the Sc-Mg-Rh compound Sc4MgRh5 (#123) was studied in r2SCAN, where its width of hyperbolic range equals 0.00 eV and its mean interband ε2 from 800 to 2500 nm equals 43.
Within r2SCAN, Sc2TeSe (#187) is found to have a width of hyperbolic range of 0.00 eV and a mean interband ε2 from 800 to 2500 nm of 20.
Ca2Au6Ge (P-3m1) was studied in r2SCAN, where its width of hyperbolic range equals 0.00 eV and its mean interband ε2 from 800 to 2500 nm equals 43.
yttrium nickel germanide (Y2NiGe6) (#65) was studied in r2SCAN, where its width of hyperbolic range equals 0.00 eV and its mean interband ε2 from 800 to 2500 nm equals 31.
Within r2SCAN, nickel gallium antimonide (Ni12GaSb3) (#123) is found to have a width of hyperbolic range of 0.00 eV and a mean interband ε2 from 800 to 2500 nm of 48.
Within r2SCAN, the Mg-Cu-Al compound MgCu3Al2 (#123) is found to have a width of hyperbolic range of 0.00 eV and a mean interband ε2 from 800 to 2500 nm of 32.
the Y-Ag-Ga compound Y5Ag4Ga (#123) was studied in r2SCAN, where its width of hyperbolic range equals 0.00 eV and its mean interband ε2 from 800 to 2500 nm equals 34.
Within r2SCAN, the Mg-Ga-Al compound MgGa4Al (#12) is found to have a width of hyperbolic range of 0.00 eV and a mean interband ε2 from 800 to 2500 nm of 73.
the Ca-Mg-Ag compound Ca3Mg5Ag (#189) was studied in r2SCAN, where its width of hyperbolic range equals 0.00 eV and its mean interband ε2 from 800 to 2500 nm equals 23.
the Zr-Rh-Zn compound Zr3Rh2Zn (#123) was studied in r2SCAN, where its width of hyperbolic range equals 0.00 eV and its mean interband ε2 from 800 to 2500 nm equals 43.
Within r2SCAN, Y3MgPd4 (P4/mmm) is found to have a width of hyperbolic range of 0.00 eV and a mean interband ε2 from 800 to 2500 nm of 32.
nickel aluminum silicide (Ni3Al9Si) (#194) was studied in r2SCAN, where its width of hyperbolic range equals 0.00 eV and its mean interband ε2 from 800 to 2500 nm equals 86.
Within r2SCAN, the La-Pd-Ga-Al compound LaPd4GaAl2 (#166) is found to have a width of hyperbolic range of 0.00 eV and a mean interband ε2 from 800 to 2500 nm of 39.
Within r2SCAN, IrCuIn2 (Amm2) is found to have a width of hyperbolic range of 0.00 eV and a mean interband ε2 from 800 to 2500 nm of 29.
Within r2SCAN, calcium gold silicide (CaAu4Si) (#63) is found to have a width of hyperbolic range of 0.00 eV and a mean interband ε2 from 800 to 2500 nm of 51.
Within r2SCAN, neodymium copper silicide (NdCuSi) (#194) is found to have a width of hyperbolic range of 0.00 eV and a mean interband ε2 from 800 to 2500 nm of 31.